Calculated properties

DFT (r2SCAN) gives HfTa4Fe5 (P4/mmm) an elastic constant C11 of 331 GPa, an elastic constant C12 of 130 GPa, an elastic constant C13 of 128 GPa, an elastic constant C33 of 327 GPa, an elastic constant C44 of 77.0 GPa and an elastic constant C66 of 76.0 GPa.
DFT (PBEsol) gives CdZn2Te3 (P31m) an orientationally averaged effective hole mass (harmonic average) of 0.199 m_0, a Voigt–Reuss–Hill shear modulus of 19.41 GPa, a VRH-averaged elastic modulus E of 51.10 GPa, an elastic constant C11 of 73.17 GPa and an elastic constant C12 of 35.46 GPa.
DFT (r2SCAN) predicts that Zr6Os7Ga16 (Fm-3m) has an unscreened intraband plasma energy of 2.66 eV, a lowest bulk plasmon energy of 18.45 eV, a −ε′/ε″ (633 nm) of 0.26, a solar absorptance of an opaque sample of 40 %, a visible transmittance T_vis at a film thickness of 10 nm of 26 % and an avg. Im ε_inter for λ from 800 to 2500 nm of 53.
r2SCAN+rVV10 gives Hg2SnSiAs4 (I-4) a 5d orbital population per Hg atom (occupied states) of 9.9, a Hg 5d-band center vs. E_F (occupied states) of -7.22 eV, a 5s orbital population per Sn atom (occupied states) of 1.3, a Sn 5s-band center vs. E_F (occupied states) of -8.24 eV, a 5p orbital population per Sn atom (occupied states) of 2.2 and a 3p orbital population per Si atom (occupied states) of 2.4.
DFT (r2SCAN) gives Tl2TcF6 (P-3m1) a hole effective mass m_h* in the (001) plane of 9.6 m_0.
DFT (r2SCAN) predicts that Dy4MgCo (F-43m) (remark: 4f levels left out) has a theoretical electronic band gap of 0.00 eV.
PET-MAD-S 1.6 (machine-learned potential) predicts that RuCu2Al2 (P3m1) has a bulk modulus B of 127 GPa.
DFT (r2SCAN) predicts that SrAu9Sn2 (R-3m) has a zz component of the Sr electric-field-gradient tensor in its principal axis system of 5.83 ×10²¹ V/m², an EFG asymmetry parameter η at the Sr site of 0.00, an absolute value of eQV_zz/h at the strontium nucleus of 43.0 MHz, a highest Sr NQR frequency of 7.16 MHz, a zz component of the Sn electric-field-gradient tensor in its principal axis system of -1.32 ×10²¹ V/m² and an EFG asymmetry parameter η at the Sn site of 0.27.
DFT (r2SCAN) gives Pd9PtSb2 (P4/mmm) an Im ε_inter at ħω = 3 eV of 12 and an Im ε_inter at ħω = 5 eV of 5.9.
hybrid DFT (HSE06) predicts that SiTeSe (C2/m) has a theoretical electronic band gap of 0.00 eV.
r2SCAN+rVV10 gives a (010)-oriented ZrSi2-type hafnium digermanide surface an E_vac − E_F of 4.35 eV.
r2SCAN+rVV10 predicts that K3BiP2S8 (P2_12_12_1) has a mean K Bader volume of 21.5 Å^3, a mean Bi Bader volume of 22.3 Å^3, a mean P Bader volume of 9.7 Å^3 and a mean S Bader volume of 31.8 Å^3.
DFT (r2SCAN) gives LiPuO2 (P2_1/c) a conduction-band effective mass of 2.80 m_0.
DFT (PBEsol) gives Pd2TeSeS2 (P2_1) (superlattice with a 2 + 2 repeat) an average bond length from Se to its 3 closest atoms of 2.384 Å and an average bond length from Te to its 3 closest atoms of 2.541 Å.
TM predicts that D022 VPt3 (ferromagnetic (001) sheets with alternating magnetization) has a D(E) averaged from about 0.4 eV below to about 0.4 eV above E_F of 0.911 states/eV per atom and a maximum local spin moment of 0.615 μ_B. Experimentally, VPt3 (phase not stated) has an ordered moment of 1 μB (for V, 1.7 K, atomically ordered).
DFT (r2SCAN) gives Sc2FeIr9 (P4/mmm) a formation energy of -0.47 eV/atom.
DFT (r2SCAN) predicts that a (10-12)-oriented ScHf2N3 surface (P-3m1) has an E_vac − E_F of 1.93 eV.
hybrid DFT (HSE06) gives PbLaBi3Nb2O11Te (P2_1) a theoretical electronic band gap of 0.87 eV.
DFT (r2SCAN) predicts that Ca3TaN3 (Cmcm) has an elastic constant C44 of 56.3 GPa, an elastic constant C55 of 54.6 GPa and an elastic constant C66 of 61.6 GPa.
DFT (r2SCAN) predicts that LiRh4In3 (I4/mmm) has a theoretical electronic band gap of 0.00 eV.
r2SCAN shifted to the HSE06 gap + spin-orbit coupling gives Tl5I4Br (Immm) a refractive index along the a axis at 589 nm of 2.75, a refractive index n along [010] at λ = 589 nm of 2.74 and a refractive index for 589 nm light polarised parallel to the c-axis of 2.75.
DFT (r2SCAN) predicts that Rb2USi4O12 (P-1) has an elastic constant C45 of -0.7 GPa, an elastic constant C46 of 1.7 GPa and an elastic constant C56 of -3.5 GPa.
r2SCAN+rVV10 predicts that YbSi2(11-20) [P6/mmm] grown on W(110) [Im-3m] has a W_sep of 3.64 J m-2, a shortest nearest-neighbor distance across the interface of 2.46 Å and a V_CPD of -1.02 eV.
DFT (r2SCAN) gives Y3RhIr2Zn2In (Amm2) a reflectivity for light of wavelength 450 nm of 53 %, a reflectivity for light of wavelength 550 nm of 56 %, a reflectivity for light of wavelength 633 nm of 57 % and a reflectivity for light of wavelength 650 nm of 57 %.
r2SCAN+D3(BJ) predicts that a nanosheet of Pt2S3Se (P2_1/m) (2-layer) has a surface ionization potential (IP) of 5.69 eV.
DFT (r2SCAN) gives VFeNiRh (Pmmm) an elastic constant C11 of 279 GPa, an elastic constant C12 of 153 GPa, an elastic constant C13 of 159 GPa, an elastic constant C22 of 339 GPa, an elastic constant C23 of 150 GPa and an elastic constant C33 of 285 GPa.
DFT (r2SCAN) gives t-zirconium(IV) oxide a crystallographic density D_x of 6.03 g/cm³, a ΔE vs. competing phases of 27 meV atom⁻¹ and an energy of cohesion of 7.51 eV/atom. As measured, ZrO2 (P42/nmc) has a density of 6.1 g/cm³ (tetragonal). As measured, ZrO2 (monoclinic, P21/c) has a cohesive energy of 7.63 eV per atom (atomization enthalpy at 298 K, thermochemical cycle).
r2SCAN+U gives CoPa2MoO8 (I-4) a distance to the convex hull of 15 meV atom⁻¹, a crystallographic density D_x of 8.58 g/cm³ and a formation energy per atom including spin-orbit coupling of -3.025 eV/atom.
r2SCAN+rVV10 gives Ag2Au (Cmcm) a D(E) averaged from about 0.2 eV below to about 0.2 eV above E_F of 0.269 states/eV per atom.
r2SCAN+rVV10 predicts that TlBa2SbS5 (Cmc2_1) has a formation energy of -1.31 eV/atom.
HSE06 + spin-orbit coupling predicts that p-type carriers in BaPdS2 (Cmcm) has a peak relaxation-time-normalized power factor at room temperature of 14 ×10¹⁰ W/(m K² s), a peak relaxation-time-normalized power factor at 600 K of 26 ×10¹⁰ W/(m K² s) and a peak relaxation-time-normalized power factor at 900 K of 33 ×10¹⁰ W/(m K² s).
DFT (r2SCAN) predicts that TiV4Ru5 (P4/mmm) has a magnetic ordering (Curie) temperature of 373 K, a mean-field ordering temperature of 475 K, a Curie–Weiss θ of 455 K and a magnon band width of 649 meV.